compound & symmetry & system & functional & remark & result \\
\hline
RuSc3Zn2 & No. 123 & - & r²SCAN & - & volume 18 Å³/atom \\
clinopyroxene CaGe2O6Zn & No. 15 & oxygen vacancy defect (Vac_{O}), 8f site at (0.14, 0.26, 0.66), most favorable growth conditions for the defect & r2SCAN with HSE06 band edges & further charges may be stable & formation energy with Fermi level in mid gap 0.20 eV \\
Ge3Hg4SiTe4 & No. 156 & - & r2SCAN+rVV10 & - & density 8.039 g/cm³; mean distance to the nearest neighbour 2.802 Å; lattice constant a 8.273 Å; mean distance from Ge to its 6 nearest neighbours 2.889 Å; mean distance from Si to its 6 nearest neighbours 2.797 Å \\
inverse spinel Ga2NiO4 & No. 91 & - & r2SCAN+U & - & mean Bader charge (Ni) 1.32 e; mean Bader charge (Ga) 1.97 e; mean Bader charge (O) -1.32 e \\